According to r2SCAN, BaAuF7 (P-1) has a total magnetic moment per atom of 0.0 μ_B/atom. At the r2SCAN level, BaLu2O4 (Pnma) shows a total magnetic moment per atom of 0.0 μ_B/atom.